When IrTeCl (Pmmn) is calculated with r2SCAN+rVV10, the total moment μ_tot is 0.00 μB per formula unit.
We ran GGA-PBE on Ti2Fe4PbC (R-3m) (remark: another spin order may be lower) and found that its total moment μ_tot is 3.23 μB per formula unit.
When TaOF3 (I4/m) is calculated with r2SCAN+rVV10, the total moment μ_tot is 0.00 μB per formula unit.
When Na4Pu3VS8 (R-3m) is calculated with r²SCAN, the total moment μ_tot is 17.00 μB per formula unit.
When Ni3Cu3Te (C2/m) is calculated with r²SCAN (remark: the magnetic order is undecided), the total moment μ_tot is 0.00 μB per formula unit.
We ran HSE on CaGa2O4 (Fd-3m) and found that its total moment μ_tot is 0.00 μB per formula unit.
When Ti2Rh5B5 (P3m1) is calculated with r²SCAN, the total moment μ_tot is 0.00 μB per formula unit.
We ran r2SCANh on CsSnBi (C2221) and found that its total moment μ_tot is 0.00 μB per formula unit.
We ran GGA-PBEsol on CrCo5 (Cm) (remark: doubtful) and found that its total moment μ_tot is 4.43 μB per formula unit.
When tetragonal CeC2 (I4/mmm) is calculated with B3LYP (remark: in its own antiferromagnetic order), the total moment μ_tot is 0.00 μB per formula unit.
We ran GGA-PBE on YTaC2 (R-3m) and found that its total moment μ_tot is 0.00 μB per formula unit.
We ran r²SCAN on Zr2Si3 (Pmmn) and found that its total moment μ_tot is 0.00 μB per formula unit.
When Al10C3N6 (R3m) is calculated with r²SCAN, the total moment μ_tot is 0.00 μB per formula unit.
When TaCo7 (P4/mmm) is calculated with DFT-LDA (remark: another spin order may be lower), the total moment μ_tot is 8.71 μB per formula unit.
When Y2V2O7 (I-4m2) is calculated with GGA-PBEsol, the total moment μ_tot is 2.00 μB per formula unit.
We ran r²SCAN on Ti3Ga2O (P4_132) and found that its total moment μ_tot is 0.00 μB per formula unit.